DFT results

According to r2SCAN+rVV10, from the Fermi surface, Hf<sub>2</sub>Te<sub>3</sub> [R-3] has a mean free-carrier plasma frequency ω<sub>pl</sub> of 2.70 eV. At the r2SCAN, from the Fermi surface level, Au<sub>3</sub>Hg [Pmma] shows a mean free-carrier plasma frequency ω<sub>pl</sub> of 6.00 eV.